Computed values

When OsGaTl (space group I4mm) is calculated with r2SCAN+rVV10, the DOS within ~0.2 eV of EF is 0.193 states/eV per atom and the avg. Fermi velocity vF is 4.967 10⁵ m/s.